chalcostibite CuSbS2
functional: SevenNet-0+D3(BJ) (machine-learned potential)
lowest optical phonon at the zone centre (negative if imaginary): 27.25 cm⁻¹

ordered RbTa0.75Nb0.25O3 (Im-3m), on the lattice of K4Ta3NbO12
functional: PBEsol
lowest optical phonon at the zone centre (negative if imaginary): -74.52 cm⁻¹
mean electronic relative permittivity: 5.910
long-wavelength refractive index (mean over directions): 2.431
birefringence (extraordinary less ordinary index): 0.000

Sr2NiCuP2 (P-6m2)
functional: PET-OMat-S (machine-learned potential)
lowest optical phonon at the zone centre (negative if imaginary): 92.33 cm⁻¹

Ni2AuAg (Fm-3m)
functional: LDA
lowest optical phonon at the zone centre (negative if imaginary): 145.0 cm⁻¹

LiNbO3-type ZnTiO3 (R3c)
functional: PBEsol
lowest optical phonon at the zone centre (negative if imaginary): 122.5 cm⁻¹
mean electronic relative permittivity: 6.165
long-wavelength refractive index (mean over directions): 2.483
birefringence (extraordinary less ordinary index): -0.148

BeCd2ZnS4 (R3m)
functional: PBEsol
lowest optical phonon at the zone centre (negative if imaginary): 33.66 cm⁻¹
mean electronic relative permittivity: 6.094
long-wavelength refractive index (mean over directions): 2.469
birefringence (extraordinary less ordinary index): 0.071

ordered Na0.5Li0.5AuF4 (C2/m), +3.6% biaxial strain in the (001) plane, other dimensions held
functional: PBEsol
lowest optical phonon at the zone centre (negative if imaginary): -99.63 cm⁻¹

Ta3Pt4 (I4/mmm)
functional: PBEsol
lowest optical phonon at the zone centre (negative if imaginary): 71.61 cm⁻¹